DFT (r2SCAN) predicts that Ca2GeSi (space group Amm2) has an energy above hull of 6 meV/atom, a cohesive energy of 3.86 eV/atom, a states at Fermi level of 0.35 per eV per atom, an unenhanced Sommerfeld coefficient of 3.32 mJ/(mol K²) and a density of 3.11 g/cm³.